Simulation summary

CsK2Br3 [P-3m1] by r²SCAN -> conventional cell volume (Z = 1) 240.0 Å³, volume per atom 39.99 Å³
cubic FrCsAgTlCl₆ [F4̄3m] by PET-MAD-S 1.6 (machine-learned potential) -> conventional cell volume (Z = 4) 1184 Å³, volume per atom 29.60 Å³
monoclinic InGaBAlP₄ [Pm] by HSE -> conventional cell volume (Z = 1) 153.9 Å³
NiOsO4 [Cmmm] by r²SCAN -> conventional cell volume (Z = 2) 122.2 Å³, volume per atom 10.18 Å³